BaSi7P10 (P1) by r2SCAN meta-GGA → temperature coefficient of the valence band edge at 300 K (fixed lattice) 0.23 meV/K, VBM ZPR (fixed lattice) 48 meV, valence band edge shift at 300 K (fixed lattice) 94 meV